| crystal | space group | method | remark | result |
|---|---|---|---|---|
| lanthanum yttrium oxide (LaYO3) | Ibca | r2SCAN meta-GGA | - | net moment 0.00 μB/formula unit |
| Pd-Ag compound Pd3Ag4 | Immm | r2SCAN meta-GGA | - | total magnetic moment 0.00 μB per formula unit |
| magnesium iron selenide (Mg2Fe2Se5) | C2/m | r2SCAN meta-GGA | - | magnetic moment 0.00 μB per formula unit |
| lead zirconium ruthenium oxide (Pb2ZrRuO6) | Pmm2 | vdW-DF-cx | doubtful: the run may have ended in a false, metastable or unconverged electronic or spin state | net magnetic moment 0.00 μB/formula unit |
| NbTiO4 | P21/c | SCAN | other calculations of this phase find no net moment | total spin moment 1.00 μB per formula unit |
| Sr2FeTaO6 | P4/mmm | WC | other calculations of this phase find no net moment | total magnetic moment per formula unit 3.76 μB |
| Hf-Mn-Ru compound HfMnRu2 | P4/mmm | r2SCAN-L | - | net magnetic moment 3.37 μB/formula unit |
| aluminum niobium oxide (AlNb3O6) | P-62m | r2SCAN meta-GGA | - | magnetic moment 0.00 μB per formula unit |
| Co-Au-Cu-Sn compound CoAu2CuSn2 | Immm | DFT (PBEsol) | not the ground state | total spin moment 0.88 μB/formula unit |
| Ir-Co compound IrCo6 | R-3m | GAM | - | total magnetic moment per formula unit 11.53 μB |
| tistarite (Ti2O3) | - | r2SCAN+rVV10 | - | total magnetic moment 0.00 μB per formula unit |
| sodium copper iron oxide (Na2CuFe3O8) | C2/m | r2SCAN meta-GGA | the magnetic order is undecided | net magnetic moment 5.00 μB/formula unit |
| Bi(SO4)F | C2/m | r2SCAN meta-GGA | - | net moment per formula unit 0.00 μB |
| Fe-Co-Ni compound FeCo4Ni4 | I4/mmm | r2SCAN meta-GGA | - | total spin moment 12.77 μB/formula unit |
| Mg-Pt-Hg-Ga compound Mg3Pt6HgGa2 | P4/mmm | r2SCAN meta-GGA | - | total magnetic moment 0.00 μB per formula unit |
| RuMnO4 | Cmmm | DFT (PBEsol) | doubtful | total spin moment per formula unit 1.77 μB |